First-principles data

When Se vacancy in Cu2GaAlSe2S2 [C2] is calculated with DD-RSH-CAM, the (+2/0) thermodynamic transition level above the valence band edge is 0.69 eV, the (+2/0) thermodynamic transition level below the conduction band edge is 2.14 eV, the (0/−1) thermodynamic transition level above the valence band edge is 2.08 eV, the (0/−1) thermodynamic transition level below the conduction band edge is 0.74 eV, the (−1/−2) thermodynamic transition level above the valence band edge is 2.29 eV and the (−1/−2) thermodynamic transition level below the conduction band edge is 0.54 eV.
We ran r2SCAN+rVV10 with HSE06 band edges on V<sub>Sr</sub> in S5 Se1 Sr6 [C2/m, no. 12] (8j site at (0.25, 0.33, 0.75)) and found that its (−1/−2) thermodynamic transition level above the valence band edge is 1.14 eV and its (−1/−2) thermodynamic transition level below the conduction band edge is 2.21 eV.
When F<sub>O</sub> in Nb2 O6 Sr1 [P2<sub>1</sub>/c, no. 14] (4e Wyckoff site, (x, y, z) = (0.25, 0.14, 0.37)) is calculated with r2SCAN with HSE06 band edges (remark: further charges may be stable), the (+1/0) thermodynamic transition level above the valence band edge is 4.08 eV.
When Ca<sub>i</sub> in As6 Ca8 Sr1 [R-3, no. 148] is calculated with r2SCAN+rVV10 with HSE06 band edges (remark: further charges may be stable), the (+2/+1) thermodynamic transition level above the valence band edge is 1.81 eV, the (+2/+1) thermodynamic transition level below the conduction band edge is 0.24 eV, the (+1/0) thermodynamic transition level above the valence band edge is 1.99 eV and the (+1/0) thermodynamic transition level below the conduction band edge is 0.06 eV.
We ran DFT-HSE06 on Au on Ta's site in B-Ta2O5 [C2/c] and found that its (+1/0) thermodynamic transition level above the valence band edge is 0.95 eV, its (+1/0) thermodynamic transition level below the conduction band edge is 3.75 eV, its (0/−1) thermodynamic transition level above the valence band edge is 2.00 eV, its (0/−1) thermodynamic transition level below the conduction band edge is 2.70 eV, its (−1/−2) thermodynamic transition level above the valence band edge is 2.08 eV and its (−1/−2) thermodynamic transition level below the conduction band edge is 2.63 eV.
When P on O's site in amorphous GeO2 (mean over sites) is calculated with DFT-r2SCAN (remark: the same calculation in HSE06 failed its lab check; a learned potential made the glass), the (+1/0) thermodynamic transition level above the valence band edge is 2.44 eV, the (0/−1) thermodynamic transition level above the valence band edge is 2.95 eV and the (+1/−1) thermodynamic transition level above the valence band edge is 2.70 eV.
We ran r2SCAN with HSE06 band edges on V<sub>Al</sub> in Al1 Mn1 Si1 [I4mm, no. 107] and found that its (0/−1) thermodynamic transition level above the valence band edge is 0.01 eV, its (0/−1) thermodynamic transition level below the conduction band edge is 2.03 eV, its (−1/−2) thermodynamic transition level above the valence band edge is 0.04 eV, its (−1/−2) thermodynamic transition level below the conduction band edge is 2.00 eV, its (−2/−3) thermodynamic transition level above the valence band edge is 0.08 eV and its (−2/−3) thermodynamic transition level below the conduction band edge is 1.96 eV.
We ran DD-RSH-CAM on Al<sub>Be</sub> in Be2 O10 P3 Rb1 [C2/c, no. 15] and found that its (+1/−1) thermodynamic transition level above the valence band edge is 7.69 eV and its (+1/−1) thermodynamic transition level below the conduction band edge is 3.11 eV.